Computed values

DFT (PBEsol) predicts that cubic Mg₂NiAg in Fm-3m has a conventional cell volume of 251.0 Å³ and a number of atoms in the cell of 16.